Computed values

tetragonal SrNi2Si2N (space group I4/mmm, no. 139) by r2SCAN meta-GGA -> lowest zone-center optical phonon frequency (negative if imaginary) 138.7 cm⁻¹
rhombohedral NbV2C2 (space group R-3m, no. 166) by PET-MAD-S 1.6 (machine-learned potential) -> lowest zone-center optical phonon frequency (negative if imaginary) 137.9 cm⁻¹
triclinic Zn2Cd2SeS3 (space group P1, no. 1) by DFT (PBEsol) -> lowest zone-center optical phonon frequency (negative if imaginary) 46.27 cm⁻¹
rhombohedral TiMoS4 (space group R3m, no. 160), uniaxial strain ε = -0.8% along [1-100] by r2SCAN+D3(BJ) -> lowest zone-center optical phonon frequency (negative if imaginary) 32.87 cm⁻¹
Si2N2O (space group Cmc21), -0.5% uniaxial strain along [001] by DFT (PBEsol) -> lowest zone-center optical phonon frequency (negative if imaginary) 179.9 cm⁻¹, directionally averaged lattice thermal conductivity κL at 300 K 76.56 W/(m·K), lattice thermal conductivity (κxx + κyy + κzz)/3 at 300 K with one isotope per element 77.72 W/(m·K)
triclinic AlInGa2S4Se2 (space group P1, no. 1), uniaxial strain ε = +1.6% along [010] by r2SCAN meta-GGA -> lowest zone-center optical phonon frequency (negative if imaginary) 46.31 cm⁻¹
orthorhombic CSi5 (space group Cmc21, no. 36) by DFT (PBEsol) -> lowest zone-center optical phonon frequency (negative if imaginary) -62.32 cm⁻¹
tetragonal CuAgZnGeS4 (space group I-4, no. 82) by DFT (PBEsol) -> lowest zone-center optical phonon frequency (negative if imaginary) 57.71 cm⁻¹
Ca2Bi3 (space group Immm) by r2SCAN meta-GGA -> lowest zone-center optical phonon frequency (negative if imaginary) 36.28 cm⁻¹
trigonal MgBeZnSe3 (space group P3m1, no. 156) by HSE06 hybrid DFT -> lowest zone-center optical phonon frequency (negative if imaginary) 48.71 cm⁻¹
trigonal Pt3Au2Cu (space group P-3m1, no. 164), uniaxial strain ε = -1.5% along [1-100] by EAM (force field) -> lowest zone-center optical phonon frequency (negative if imaginary) 29.43 cm⁻¹
rhombohedral Hg6ZnS2Se5 (space group R3m, no. 160), +3.38% [0001]/[1-100] shear strain by Stillinger-Weber (force field) -> lowest zone-center optical phonon frequency (negative if imaginary) 19.92 cm⁻¹
hexagonal Ta2NiAl3 (space group P63/mmc, no. 194) by HSE06 hybrid DFT -> lowest zone-center optical phonon frequency (negative if imaginary) 116.0 cm⁻¹
hexagonal Rb2CdZnAs2 (space group P-6m2, no. 187) by DFT (PBEsol) -> lowest zone-center optical phonon frequency (negative if imaginary) 39.12 cm⁻¹
anti-CdI2-type dititanium monoxide by HSE12s -> lowest zone-center optical phonon frequency (negative if imaginary) 188.3 cm⁻¹
tetragonal MoRh2Zn (space group P4/mmm, no. 123) by HSE06 hybrid DFT -> lowest zone-center optical phonon frequency (negative if imaginary) 138.0 cm⁻¹
tetragonal barium metatantalate (space group P4/mmm, no. 123) by r2SCAN meta-GGA -> lowest zone-center optical phonon frequency (negative if imaginary) 41.05 cm⁻¹
MgSe (space group R3m), -1.6% uniaxial strain along [1-100] by PET-MAD-S 1.6+D3(BJ) (machine-learned potential) -> lowest zone-center optical phonon frequency (negative if imaginary) 47.36 cm⁻¹, directionally averaged lattice thermal conductivity κL at 300 K 16.57 W/(m·K), phonon thermal conductivity κph in the plane normal to c at 300 K 17.66 W/(m·K), c-axis component of the lattice thermal conductivity tensor at 300 K 14.40 W/(m·K), lattice thermal conductivity (κxx + κyy + κzz)/3 at 300 K with one isotope per element 18.01 W/(m·K)
AlB2-type HfB2 (space group P6/mmm), +2.25% biaxial strain in the (10-10) plane by WC -> lowest zone-center optical phonon frequency (negative if imaginary) 407.7 cm⁻¹
hexagonal copper silver sulfide (space group P63/mmc, no. 194), fixed NaCuS cell by HSE03 -> lowest zone-center optical phonon frequency (negative if imaginary) -37.59 cm⁻¹
TiNi2Pb (space group Fm-3m) by DFT (PBEsol) -> lowest zone-center optical phonon frequency (negative if imaginary) 111.4 cm⁻¹
monoclinic RhAlBr6 (space group C2, no. 5) by rVV10 -> lowest zone-center optical phonon frequency (negative if imaginary) 70.07 cm⁻¹
MnBeZn2O4 (space group I-42m) by r2SCAN meta-GGA -> lowest zone-center optical phonon frequency (negative if imaginary) 144.7 cm⁻¹
hexagonal Co3Si (space group P63/mmc, no. 194), uniaxial strain ε = +1.2% along [0001] by DFT (PBEsol) -> lowest zone-center optical phonon frequency (negative if imaginary) 57.82 cm⁻¹